- Na2GaF5 in P4/mmm: PET-MAD-S 1.6 (machine-learned potential) unit cell volume (Z = 1) 113.9 Å³
- BaCuZn2 in R-3m: PBEsol unit cell volume (hexagonal axes) 273.3 Å³, number of atoms in the cell 12